DFT results

* KRaLaWO6 (space group F-43m): DFT (r2SCAN) formation energy -2.9 eV per atom
* amorphous antimony-tellurium-sulfur (24 at.% Sb, 26 at.% Te and 50 at.% S): r²SCAN+rVV10 (remark: a learned potential made the glass) mean Born charge (S) -2.06 e, mean Born charge (Sb) 3.38 e, mean Born charge (Te) 0.81 e
* Ba5SnTe6 (space group C2/m), Sb on Sn's site: r²SCAN+rVV10 with HSE06 band edges (remark: further charges may be stable) unpaired electrons (charge +1) 0.00, unpaired electrons (charge -1) 0.00, unpaired electrons (charge -2) 1, unpaired electrons (charge -3) 0.00
* C22H30N12O8Zn (space group P-1, No. 2): r²SCAN+rVV10 electron effective mass 11.00 electron masses
* Zn4B6O12Te (space group I-43m, No. 217): DFT (r2SCAN) largest longitudinal e 0.05 C/m², largest longitudinal d 0.2 pC/N, largest shear d 0.4 pC/N, size of hydrostatic d 0.0 pC/N, largest longitudinal g 3.2 mV m/N, largest thickness coupling k2 0.0 %
* RbH2I (space group Pmmn): r²SCAN+rVV10 shifted to the HSE06 gap onset of direct absorption at 1 per μm 5.74 eV, calculated onset above band gap 0.15 eV, onset of direct absorption at 10 per μm 5.99 eV, direct absorption at 589 nm 0.00 per μm, efficiency of an ideal solar cell 0.5 μm thick by direct absorption 0.0 %
* V3MnGa2C2 (space group P3m1, No. 156), neutral carbon monovacancy (next to 6 V), 32-atom supercell, elemental reference states: r²SCAN+rVV10 (remark: doubtful: it includes the strain energy of another functional's geometry) formation energy 2.9 eV
* B19 MgCd: DFT (r2SCAN) magnetic moment 0.0 μB per atom
* monoclinic ZrO2 (space group P21/c, No. 14), calcium replacing zirconium next to tantalum replacing zirconium: hybrid DFT (HSE06) (remark: the host may rearrange around Ca_Zr–Ta_Zr(+1)) metastable transition level above valence band (+1/0) 1.49 eV, metastable transition level below conduction band (+1/0) 3.72 eV
* PbY2NpO8 (space group Cmmm, No. 65): hybrid DFT (HSE06) calculated band gap 3.0 eV
* As2Se3 (space group R-3m, No. 166): HSE06 + spin-orbit coupling undoped Seebeck coefficient (600 K) -186 μV/K, undoped Seebeck coefficient (900 K) -130 μV/K
* Rb3Nb(O2)4 (space group I-42m, No. 121): DFT (r2SCAN) elastic constant (C11) 77.3 GPa, elastic constant (C12) 25.4 GPa, elastic constant (C13) 16.0 GPa, elastic constant (C33) 49.2 GPa, elastic constant (C44) 10.9 GPa, elastic constant (C66) 13.1 GPa